Simulation summary

NaAuIn2 (Cmcm) by r2SCAN meta-GGA → plasma energy ħω_p (r2SCAN) 4.86 eV, r2SCAN resistivity of a square wire of width 8 nm at 300 K 35.2 uOhm cm, phonon-limited resistivity at 77 K from the Ziman formula (r2SCAN) 3.90 uOhm cm, r2SCAN Drude scattering time τ at 300 K 11.2 fs, phonon-limited (1/ρ)(dρ/dT) at T = 300 K from r2SCAN 0.343 % per K, ratio of the largest to the smallest principal resistivity calculated with r2SCAN 2.09